DFT results

Formula & Symmetry & Theory & Remark & Result \\
\hline
ordered Cd0.5Zn0.5Se & #160 & Stillinger-Weber (force field) & - & volume of the conventional unit cell (hexagonal axes, 12 atoms) 301.0 Å³ \\
K4AsI & #139 & DFT (LDA) & - & unit cell volume (Z = 2) 474.7 Å³; volume per atom 39.56 Å³ \\
Rb2PbF2Cl2 & #139 & SevenNet-l3i5 (machine-learned potential) & - & volume of the unit cell (14 atoms) 409.9 Å³ \\
c-elemental silicon & - & DFT-PBEsol & - & unit-cell volume 161.0 Å³; number of atoms in the cell 8 \\
NaLa2InSe4 & #10 & r2SCAN+rVV10 & - & unit cell volume (8 atoms) 239.9 Å³ \\
CaPtZn2 & #123 & DFT-r2SCAN & - & cell volume (Z = 1) 71.63 Å³ \\
AgPdSn & #216 & DFT (LDA) & - & cell volume (12 atoms) 236.7 Å³; volume per atom 19.72 Å³ \\
tin(II) oxide & #64 & optB86b-vdW & - & cell volume (Z = 8) 285.0 Å³ \\
MgAgAs-type ScAuSn & - & DFT-r2SCAN & - & cell volume (12 atoms) 270.7 Å³ \\
In4GaAs4Sb & #119 & DFT-HSE06 & - & conventional cell volume 570.4 Å³; number of formula units Z 2 \\
rock-salt germanium(II) sulfide & #225 & MS2 & - & cell volume V (8 atoms) 156.6 Å³; volume per atom 19.58 Å³ \\
Sc6GeTe5 & #12 & DFT-r2SCAN & - & conventional cell volume 598.1 Å³; number of formula units Z 2; volume per atom 24.92 Å³ \\
FeCo3 & #225 & PET-OMat-S (machine-learned potential) & - & volume of the conventional unit cell 179.7 Å³; number of atoms in the cell 16 \\
Mg3TaN3 & Cmcm & LDA+SOC & - & volume of the unit cell (Z = 4) 352.4 Å³ \\
TiTaPd2Si2 & #38 & DFT-r2SCAN & - & volume of the unit cell (12 atoms) 181.9 Å³ \\
WIrO4 & #65 & MACE-MPA-0 (machine-learned potential) & doubtful: it relaxed to a cell whose proportions differ from the given one's by over 8% & unit cell volume (Z = 2) 140.1 Å³ \\
Mn3Al9P & #194 & DFT-PBE & - & cell volume V (Z = 2) 364.8 Å³; volume per atom 14.03 Å³ \\
CdHgSTe & #8 & DFT-PBEsol & - & unit cell volume 236.3 Å³; number of formula units Z 2; volume per atom 29.54 Å³ \\
In2PbBr2I2 & #12 & DFT-PBEsol & - & unit cell volume 514.0 Å³; number of atoms in the cell 14; volume per atom 36.72 Å³ \\
Sc6Pt4AlGa & #12 & DFT-r2SCAN & - & cell volume V (24 atoms) 451.3 Å³; volume per atom 18.81 Å³ \\
Cu2AuO4 & #12 & DFT-r2SCAN & - & unit cell volume 159.9 Å³; number of atoms in the cell 14 \\
ordered Mg0.25Zn0.75O & #221 & DFT-r2SCAN & - & volume of the unit cell (8 atoms) 76.96 Å³; volume per atom 9.620 Å³ \\
CuNiF6 & #2 & r2SCAN+U & - & volume of the unit cell (Z = 2) 174.4 Å³ \\
MgHgH3F & Amm2 & PBE+D3(BJ) & - & unit-cell volume (Z = 2) 143.0 Å³ \\
vanadium(IV) telluride & #164 & DFT (LDA) & doubtful & cell volume V (Z = 1) 68.70 Å³ \\
orthorhombic ruthenium diboride & - & PET-OMat-S (machine-learned potential) & - & volume of the conventional unit cell (6 atoms) 54.02 Å³; volume per atom 9.003 Å³ \\
CeCrOsO6 & #163 & r2SCAN+U & - & unit cell volume 221.6 Å³; number of formula units Z 2; volume per atom 12.31 Å³ \\
rhombohedral potassium metaniobate & #160 & RPBE & - & unit cell volume (hexagonal axes, Z = 3) 209.8 Å³ \\
TiRhPt4 & #12 & DFT-r2SCAN & - & unit cell volume (Z = 2) 178.9 Å³; volume per atom 14.91 Å³ \\
Y2O2Te & I4/mmm & DFT-HSE06 & - & unit cell volume 190.8 Å³; number of atoms in the cell 10 \\
Fe & I4/mmm & DFT-PBE & - & unit cell volume 21.53 Å³; number of atoms in the cell 2 \\
L12 Mg3In & - & DFT-r2SCAN & - & volume of the unit cell (Z = 1) 88.92 Å³ \\